Computed values

In4GaSb3Te3 (space group Pmm2, orthorhombic) by PET-OMat-S (machine-learned potential) -> cell volume V (Z = 1) 400.5 Å³, volume per atom 36.41 Å³
Ni2Se3O8 (space group C2/c) by r2SCAN+U -> cell volume V 727.0 Å³, number of atoms in the cell 52
BaScO2F (space group P4/mmm, tetragonal) by DFT (r2SCAN) -> cell volume V 72.14 Å³, number of atoms in the cell 5
NaAl11O17 (space group P6_3/mmc, hexagonal) by r2SCANh -> cell volume V (58 atoms) 607.8 Å³
YO (space group R-3m, rhombohedral) by DFT (r2SCAN) -> cell volume V (hexagonal axes, 12 atoms) 216.7 Å³, volume per atom 18.06 Å³
CsCl-type TiAu by DFT (PBEsol) -> cell volume V 33.61 Å³, number of formula units Z 1
Ni2Cu3 (space group P-3m1, trigonal) by r2SCAN+rVV10 -> cell volume V 61.10 Å³, number of atoms in the cell 5
K3Bi2InS6 (space group R-3m, rhombohedral) by r2SCAN+rVV10 -> cell volume V (hexagonal axes) 928.1 Å³, number of formula units Z 3
ScBi2FeO6 (space group R3) by SevenNet-0 (machine-learned potential) -> cell volume V (hexagonal axes) 403.5 Å³, number of atoms in the cell 30
TaRe2C2 (space group Cmcm, orthorhombic) by DFT (r2SCAN) -> cell volume V 228.2 Å³, number of formula units Z 4, volume per atom 11.41 Å³
TiAgCu2 (space group I-4m2) by DFT (PBE) -> cell volume V (Z = 2) 117.0 Å³
V2S5 (space group Cmmm, orthorhombic) by DFT (PBE) -> cell volume V 307.6 Å³, number of formula units Z 2
Sc3Ga2N5 (space group R-3m) by DFT (PBEsol) -> cell volume V (hexagonal axes, 30 atoms) 314.8 Å³
β-RuP4 by DFT (r2SCAN) -> cell volume V (15 atoms) 234.1 Å³
Ni4Be4P (space group R3m, rhombohedral) by DFT (PBEsol) -> cell volume V (hexagonal axes, 27 atoms) 256.2 Å³
HgCd4STe4 (space group I-4) by GAM -> cell volume V 721.3 Å³, number of atoms in the cell 20
Ag2CuAl4 (space group Imm2, orthorhombic) by DFT (r2SCAN) -> cell volume V 217.1 Å³, number of atoms in the cell 14
Rb2Cs2Se3S3 (space group Cm, monoclinic) by PW91 -> cell volume V (20 atoms) 713.0 Å³
YAu3B2 (space group P6/mmm, hexagonal) by r2SCAN-L -> cell volume V 94.53 Å³, number of formula units Z 1
CeBiNTe2 (space group P4/nmm, tetragonal) by DFT (r2SCAN) -> cell volume V 285.8 Å³, number of atoms in the cell 10
La2YCd (space group P4/mmm, tetragonal) by SCAN+rVV10 -> cell volume V 122.5 Å³, number of formula units Z 1, volume per atom 30.63 Å³
MgCu2In (space group P6_3/mmc, hexagonal) by DFT (r2SCAN) -> cell volume V 131.8 Å³, number of formula units Z 2, volume per atom 16.48 Å³
Tl2Ba2Bi2Mg11F34 (space group P-1, triclinic) by DFT (r2SCAN) -> cell volume V 661.0 Å³, number of formula units Z 1
C11H17NO6 (space group P2_1, monoclinic) by r2SCAN+rVV10 -> cell volume V 584.5 Å³, number of formula units Z 2